crystal & space group & case & method & remark & result & measured \\
\hline
Al$_{2}$InN$_{3}$ & I-4m2 & - & PBEsol & - & cell length a 3.234 angstrom; unit-cell edge length c 13.75 angstrom; mass per unit volume 4.870 g/cm3; mean nearest-neighbor separation 1.947 angstrom; shortest bond length from N to its first coordination sphere 1.908 angstrom; distance from nitrogen to the furthest atom in its first coordination sphere 2.132 angstrom & - \\
CrLa$_{3}$As$_{5}$ & P6$_{3}$/mcm & - & PBE & - & enthalpy of formation -1.0 eV/atom & - \\
Ba3Cr2O8 & C2 & element: Cr & PBEsol+U+V (U and V by linear response) & - & PBEsol+U+V band gap 2.69 eV & - \\
ZnNa$_{4}$PCl$_{3}$ & P6$_{3}$/mmc & - & G0W0@r2SCAN & - & calculated minimum direct gap minus fundamental gap from G0W0, excluding exciton binding 0.00 eV & - \\
NiRuHfSi$_{2}$ & I-4m2 & - & PET-OMAD-S (machine-learned potential) & without LO-TO splitting & top zone-centre optical mode 533 cm⁻¹ & - \\
β-copper(I) gallium oxide & - & - & r2SCAN+rVV10 & - & enthalpy of formation -1.4 eV/atom & - \\
Au$_{7}$Rb$_{3}$ & Cmmm & - & r²SCAN & - & spectral width of the transparent region above the lowest plasmon frequency 0.00 eV; energy width of the hyperbolic regime 0.12 eV; chroma in the L*a*b* color space 10; CIE 1976 lightness (L*) 67; a* value 0.00; colour coordinate b* -10 & - \\
palladium(III) chloride (PdCl$_{3}$) & Immm & - & r2SCAN+rVV10 & - & volume per atom 22 Å^3/atom & - \\
Cd2STe & R3m & - & PBEsol & without LO-TO splitting & top zone-centre optical mode 258 cm⁻¹ & - \\
TaMn$_{7}$O$_{12}$ & Im-3 & - & r²SCAN & - & mass per unit volume 6.31 g/cm3; energy above the lowest-energy combination of other phases 304 meV atom⁻¹; crystal binding energy relative to isolated atoms 5.19 eV/atom; total DOS at the Fermi energy 0.14 per eV per atom & - \\
Ir$_{5}$Lu$_{7}$Te$_{8}$ & Amm2 & - & r²SCAN & - & mass per unit volume 10.36 g/cm3; crystal binding energy relative to isolated atoms 5.30 eV/atom & - \\
NbWC$_{2}$ & Imm2 & - & PBEsol & - & mass per unit volume 11.59 g/cm3; mean nearest-neighbor separation 2.189 angstrom; cell length a 2.948 angstrom; b-axis lattice constant 5.699 angstrom; unit-cell edge length c 5.132 angstrom; average Nb-site bond length (6 nearest neighbors) 2.234 angstrom & - \\
Al$_{20}$Ga$_{16}$N$_{36}$ containing the Li–O defect complex & - & - & HSE06 momentum matrix elements and transition energies & - & electron radiative capture coefficient 0.287 10⁻¹³ cm³/s & - \\
BeNaH$_{3}$ & Cmcm & - & HSE06, on the structure from r2SCAN & - & ε$_{∞}$ (HSE06) 2.21 & - \\
Cd$_{2}$RhBaF & I4/mmm & - & r²SCAN & the magnetic order is undecided & net spin moment 0.0 Bohr magnetons per atom & - \\
LaAl & Pm-3m & - & a learned potential, harmonic, on a structure that the potential relaxed and DFT didn't & - & minimum optical mode frequency at Γ from a machine-learning force field (MLFF, imaginary modes negative) 193 cm⁻¹; maximum phonon frequency at Γ from a machine-learned interatomic potential (no NAC) 193 cm⁻¹; lowest vibrational wavenumber among modes that double the unit cell (machine-learned force field, negative when imaginary) 27 cm⁻¹; wavenumber of the largest imaginary mode from a machine-learned force field (written as negative, 0 if absent) 0 cm⁻¹; MLIP maximum phonon frequency 246 cm⁻¹; ⟨ω$_{ph}$⟩ (ML potential) 147 cm⁻¹ & - \\
TiCa$_{2}$Si$_{3}$O$_{10}$ & P-1 & - & r²SCAN & - & mass per unit volume 3.58 g/cm3; energy above the lowest-energy combination of other phases 26 meV atom⁻¹; crystal binding energy relative to isolated atoms 6.43 eV/atom & - \\
Nb$_{2}$TiC$_{3}$ & P-3m1 & - & r²SCAN & - & elastic stiffness constant C$_{33}$ 539.2 GPa; elastic stiffness constant C$_{44}$ 222.3 GPa; Drude ħω_p (rms average over x, y and z) 6.179 eV; ħω_p,ab 6.140 eV; unscreened plasma frequency along c 6.257 eV; orientation-averaged ρλ product 9.337 10⁻¹⁶ Ω m² & - \\
TiCoCuAl & P4mm & - & PW91 & - & calculated bandgap energy 0.0 eV & - \\
Be$_{2}$Ni$_{4}$H & P4/mmm & - & PBEsol & - & net spin moment 0.0 Bohr magnetons per atom & - \\
ordered Ga$_{0.6}$Al$_{0.4}$Sb & Imm2 & - & vdW-DF-C09 & - & m$_{h}$* (harmonic average over directions) 0.087 m_e & - \\
NbOBr2 & C2 & gap: HSE06, wavelength: 435, thickness: 500 & r2SCAN+D4 with independent particles and HSE06's gap, where absorption reaches 1 per μm & by direct transitions alone, 0.31 eV above the indirect gap & absorption onset (α = 1 μm⁻¹) 2.12 eV & - \\
AuK$_{2}$Sb & Cmcm & - & G0W0@r2SCAN & - & smallest direct energy gap from single-shot GW with r²SCAN orbitals and eigenvalues 2.01 eV; minimum direct gap minus fundamental gap from G0W0 on top of r2SCAN 0.14 eV & - \\
LaIn3 & Pm-3m & - & r2SCAN+rVV10 & - & enthalpy of formation -0.6 eV/atom & formation enthalpy -49.94 kcal/mol (AuCu3 type, 298 K, DTA) \\
cubic aluminium phosphide & - & +3% isotropic strain within the (001) plane & LDA (VWN) & - & m$_{h}$* (harmonic average over directions) 0.323 m_e & - \\
Hf$_{2}$N$_{2}$S & P6$_{3}$/mmc & - & r²SCAN & - & mass per unit volume 9.75 g/cm3; energy above the lowest-energy combination of other phases -143 meV atom⁻¹; crystal binding energy relative to isolated atoms 7.05 eV/atom & - \\
MoTaRbO$_{6}$ & Cc & - & r²SCAN & without LO-TO splitting & top zone-centre optical mode 957 cm⁻¹ & - \\
ordered PtTe$_{0.5}$S$_{0.5}$ & Fmmm & - & PET-OMAD-S (machine-learned potential) & - & enthalpy of formation -0.2 eV/atom & - \\
Cu$_{2}$AgRu & I-4m2 & - & PBEsol & - & minimum optical phonon frequency ω$_{min}$ at the Γ point (imaginary modes negative) 141.0 cm⁻¹ & - \\
ordered Mo$_{0.75}$W$_{0.25}$Te$_{2}$ & Imm2 & +2% biaxial strain in (010), no Poisson relaxation & rev-vdW-DF2 & - & calculated bandgap energy 0.7 eV & - \\
iridium(V) fluoride (IrF$_{5}$) & Cmcm & - & PBE & - & mass per unit volume 3.85 g/cm3; energy above the lowest-energy combination of other phases 57 meV atom⁻¹; crystal binding energy relative to isolated atoms 3.59 eV/atom & - \\
Pb$_{3}$IF$_{5}$ & P-6m2 & - & PBE & - & mass per unit volume 7.08 g/cm3; energy above the lowest-energy combination of other phases 91 meV atom⁻¹; crystal binding energy relative to isolated atoms 3.77 eV/atom & - \\